Simulation summary

tetragonal Hg5S2Te3 [No. 119] was studied in WC, where its volume of the unit cell (20 atoms) equals 595.5 Å³ and its volume per atom equals 29.77 Å³.
Within r²SCAN+rVV10, Sr3CaMg2As4 [Cm] is found to have a unit-cell volume of 549.4 Å³, a number of formula units Z of 2 and a volume per atom of 27.47 Å³.
NbWMo2 [Fm-3m] was studied in PET-MAD-S 1.6 (machine-learned potential), where its volume of the conventional unit cell equals 260.4 Å³ and its number of formula units Z equals 4.
monoclinic Ra2Yb(BO3)2 [No. 12] was studied in r2SCAN, where its volume of the conventional unit cell equals 323.2 Å³, its number of atoms in the cell equals 22 and its volume per atom equals 14.69 Å³.